{"compound": "Fe2Ga2As2O9", "space_group": "Pbam", "system": "temperature: 300", "method": "Boltzmann equation in r2SCAN+U", "remark": "without scattering by spins", "mean lattice thermal conductivity at 300 K by the Boltzmann equation in r2SCAN+U [W/(m K)]": 6.57, "lattice thermal conductivity in r2SCAN+U at 300 K in the worst direction [W/(m K)]": 4.65, "ratio of the lattice thermal conductivity in r2SCAN+U at 300 K in the best direction to that in the worst": 1.8}